Computed values

At the DFT (r2SCAN) level, Ba3P4O13 (space group P-1) shows a CV at 50 K of 86 J/(mol K), a CV at 100 K of 170 J/(mol K), a CV at 200 K of 272 J/(mol K), a CV at 298 K of 336 J/(mol K), a CV at 600 K of 432 J/(mol K) and a CV at 1000 K of 470 J/(mol K).
According to DFT (r2SCAN), Ca2Pd2Ag (space group Immm, #71) has a CV at 50 K of 53.0 J/(mol K), a CV at 100 K of 94.5 J/(mol K), a CV at 200 K of 115.5 J/(mol K), a CV at 298 K of 120.5 J/(mol K), a CV at 600 K of 123.5 J/(mol K) and a CV at 1000 K of 124.5 J/(mol K).
According to r2SCAN+U, spinel Co2SiO4 has a CV at 50 K of 9.8 J/(mol K), a CV at 100 K of 41.3 J/(mol K), a CV at 200 K of 93.8 J/(mol K), a CV at 298 K of 123.2 J/(mol K), a CV at 600 K of 157.5 J/(mol K) and a CV at 1000 K of 168.0 J/(mol K). In the lab, Co2SiO4 (Pnma) shows a heat capacity of 32.014 cal/(mol K) (298 K).
According to DFT (r2SCAN), Sr2LaIrO6 (space group R-3, #148) has a CV at 50 K of 51 J/(mol K), a CV at 100 K of 109 J/(mol K), a CV at 200 K of 178 J/(mol K), a CV at 298 K of 209 J/(mol K), a CV at 600 K of 238 J/(mol K) and a CV at 1000 K of 245 J/(mol K).
According to r2SCAN+U+rVV10, NiSb2F12 (space group P-1, #2) has a CV at 50 K of 61 J/(mol K), a CV at 100 K of 147 J/(mol K), a CV at 200 K of 249 J/(mol K), a CV at 298 K of 300 J/(mol K), a CV at 600 K of 351 J/(mol K) and a CV at 1000 K of 366 J/(mol K).
According to DFT (r2SCAN), Ba2AuScO6 (space group Fm-3m, #225) has a CV at 50 K of 38 J/(mol K), a CV at 100 K of 100 J/(mol K), a CV at 200 K of 172 J/(mol K), a CV at 298 K of 204 J/(mol K), a CV at 600 K of 236 J/(mol K) and a CV at 1000 K of 244 J/(mol K).
At the r2SCAN+rVV10 level, BaLa2Se4 (space group Pnma, #62) shows a CV at 50 K of 81.2 J/(mol K), a CV at 100 K of 138.6 J/(mol K), a CV at 200 K of 163.8 J/(mol K), a CV at 298 K of 170.1 J/(mol K), a CV at 600 K of 173.6 J/(mol K) and a CV at 1000 K of 174.3 J/(mol K).
According to DFT (r2SCAN), Ca2MnAs2 (space group Cmc21, #36) has a CV at 50 K of 35.5 J/(mol K), a CV at 100 K of 81.5 J/(mol K), a CV at 200 K of 111.0 J/(mol K), a CV at 298 K of 118.0 J/(mol K), a CV at 600 K of 123.0 J/(mol K) and a CV at 1000 K of 124.0 J/(mol K).
According to DFT (r2SCAN), Ca3RuO6 (space group R-3) has a CV at 50 K of 21 J/(mol K), a CV at 100 K of 76 J/(mol K), a CV at 200 K of 159 J/(mol K), a CV at 298 K of 199 J/(mol K), a CV at 600 K of 235 J/(mol K) and a CV at 1000 K of 244 J/(mol K).
At the DFT (r2SCAN) level, Zr2NiRuBi2 (space group I-42d, #122) shows a CV at 50 K of 46.2 J/(mol K), a CV at 100 K of 101.4 J/(mol K), a CV at 200 K of 134.4 J/(mol K), a CV at 298 K of 142.8 J/(mol K), a CV at 600 K of 147.6 J/(mol K) and a CV at 1000 K of 148.8 J/(mol K).
According to DFT (r2SCAN), Sr4LaO(BO3)3 (space group Cm, #8) has a CV at 50 K of 72 J/(mol K), a CV at 100 K of 167 J/(mol K), a CV at 200 K of 266 J/(mol K), a CV at 298 K of 320 J/(mol K), a CV at 600 K of 396 J/(mol K) and a CV at 1000 K of 427 J/(mol K).
According to r2SCAN+U, BiFeO4 (space group I41md, #109) has a CV at 50 K of 17.4 J/(mol K), a CV at 100 K of 48.6 J/(mol K), a CV at 200 K of 93.6 J/(mol K), a CV at 298 K of 117.0 J/(mol K), a CV at 600 K of 139.8 J/(mol K) and a CV at 1000 K of 145.8 J/(mol K).